First-principles data

Formula & Symmetry & System & Functional & Remark & Result & experiment \\
\hline
LaPd2O4 & I41/a & (211) surface, ending in Pd over O and, on the other side, ending in O over O and LaO & r²SCAN & - & mean surface excess energy per unit area 1.27 J/m^2; directionally averaged mean tensile surface stress f 1.2 N/m & - \\
Pd$_3$AgO$_6$ & Cmmm, no. 65 & - & r²SCAN & - & Ag 4d PDOS per atom integrated over occupied states 9.5; barycentre of the filled part of the Ag 4d band referenced to the Fermi energy -2.90 eV; Pd 4d PDOS per atom integrated over occupied states 8.1; barycentre of the filled part of the Pd 4d band referenced to the Fermi energy -3.70 eV; O 2p PDOS per atom integrated over occupied states 4.8; barycentre of the filled part of the O 2p band referenced to the Fermi energy -4.08 eV & - \\
InZr$_2$N MAX phase & - & dilute O at the N position ($\mathrm{O_{N}}$) & r²SCAN & - & heat of solution ΔH$_{sol}$ at the solubility limit 0.76 eV; ΔV on adding the solute -0.7 Å³ per solute atom & - \\
SnSc$_4$GeN & Cmcm, no. 63 & - & r²SCAN & - & d(log moment)/d(log volume) 0.90; modulus of hydrostatic compression 95.5 GPa & - \\
In2O3 & - & Co migration by the interstitial mechanism, bixbyite, charge +2, unpaired electrons: 3 & r²SCAN & this method missed its lab check & 3D migration barrier 0.72 eV & - \\
NpNa$_2$KO$_4$ & Fmmm, no. 69 & - & r²SCAN & - & splitting between the top valence band and the next same-spin band 0.13 eV & - \\
AgRb$_3$Si$_4$ & Pmmn, no. 59 & - & r²SCAN & - & total magnetic moment per atom 0.00 μB per atom & - \\
Ca2SnTe3 & Immm & -1% uniaxial strain along [010] & HSE & - & calculated minimum direct band gap 1.580 eV & - \\
BeAl2O4 & Pnma & - & r²SCAN & - & shear modulus 163 GPa; modulus of elasticity 398 GPa & shear modulus = 160 GPa (chrysoberyl, single crystal, 298 K, isotropic average), Young's modulus = 446 GPa \\
Al3BC3 & P63/mmc & - & r²SCAN shifted to the HSE06 gap & - & ordinary refractive index at 589 nm 2.33; refractive index along the c axis at 589 nm 2.90 & - \\
Nb$_2$MgO$_4$ & Pnnm, no. 58 & - & HSE & - & E$_{form}$ -2.62 eV atom⁻¹ & - \\
PdGeF$_6$ & R$\bar{3}$, no. 148 & - & r²SCAN & - & E$_{form}$ -2.20 eV atom⁻¹ & - \\